Computed values

With SCAN+rVV10, we obtain for tetragonal Ba2RuPbS6 (#123) (remark: another spin order may be lower) a total magnetic moment of 3.14 μB per formula unit.
With DFT (PBEsol), we obtain for cubic molybdenum diselenide (#205) (remark: another spin order may be lower) a total magnetic moment of 1.85 μB per formula unit.
Calculations on orthorhombic TaCrIrNi (#47) with DFT (r2SCAN) (remark: another spin order may be lower) yield a total magnetic moment of 2.28 μB per formula unit.
With DFT (r2SCAN), we obtain for tetragonal Hf3Pt4Sb4 (#121) a total magnetic moment of 0.00 μB per formula unit.